DFT results

Task: estimate the DFT-r2SCAN result for amorphous Si₀.₅₆O₀.₀₉H₀.₃₅ (1.844 g/cc) (remark: a learned potential made the glass).
Answer: static relative permittivity 8.322

Q: What does DFT-r2SCAN give for amorphous Sn₀.₅Zn₀.₅O₁.₅ (remark: a learned potential made the glass)?
A: The static relative permittivity is 14.2.

Task: estimate the DFT-r2SCAN result for amorphous Ta₀.₅₇Nb₀.₂₅Ti₀.₁₈O₂.₄₁ (remark: a learned potential made the glass).
Answer: static relative permittivity 21.582

Q: What does DFT-r2SCAN give for amorphous Ge₀.₃Se₀.₃₅S₀.₃₅ (remark: a learned potential made the glass)?
A: The static relative permittivity is 6.549.

Q: What does DFT-r2SCAN give for amorphous Zr₀.₃₆Hf₀.₃₃Si₀.₃₁O₂ (remark: a learned potential made the glass)?
A: The static relative permittivity is 13.933.

Q: What does DFT-r2SCAN give for amorphous Si-N-H-C (29 at.% N, 20 at.% H and 13 at.% C, balance Si, 2.526 g/cc) (remark: a learned potential made the glass)?
A: The static relative permittivity is 7.929.

Task: estimate the DFT-r2SCAN result for amorphous Nb₀.₄₇Hf₀.₄₅Al₀.₀₈O₂.₁₉₅ (remark: a learned potential made the glass).
Answer: static relative permittivity 19.9

Q: What does DFT-r2SCAN give for amorphous Si54B27Zn14Ca5 oxide (remark: a learned potential made the glass)?
A: The static relative permittivity is 4.852.

Task: estimate the DFT-r2SCAN result for amorphous Hf₀.₆₆Si₀.₂₅Al₀.₀₉O₁.₉₅₅ (remark: a learned potential made the glass).
Answer: static relative permittivity 14.079

Task: estimate the DFT-r2SCAN result for amorphous Sn₀.₃₅Ge₀.₃W₀.₂Zn₀.₁₅O₂.₀₅ (remark: a learned potential made the glass).
Answer: static relative permittivity 11.0

Task: estimate the DFT-r2SCAN result for amorphous Al50Si20Hf18La12 oxide (remark: a learned potential made the glass).
Answer: static relative permittivity 11.812

Q: What does DFT-r2SCAN give for amorphous Al₀.₄₇Si₀.₃₃Sr₀.₂O₁.₅₆₅ (remark: a learned potential made the glass)?
A: The static relative permittivity is 7.804.

Q: What does DFT-r2SCAN give for amorphous Ge₀.₂₃Te₀.₀₉Se₀.₆₈ (remark: a learned potential made the glass)?
A: The static relative permittivity is 8.428.

Task: estimate the DFT-r2SCAN result for amorphous Hf₀.₆₈Lu₀.₃₂O₁.₈₄ (remark: a learned potential made the glass).
Answer: static relative permittivity 17.787

Task: estimate the DFT-r2SCAN result for amorphous In₀.₅₁Sn₀.₃₆Ga₀.₁₃O₁.₆₈ (remark: a learned potential made the glass).
Answer: static relative permittivity 15.087

Task: estimate the DFT-r2SCAN result for amorphous Ti₀.₆₅Nb₀.₃₅O₂.₁₇₅ (remark: a learned potential made the glass).
Answer: static relative permittivity 29.650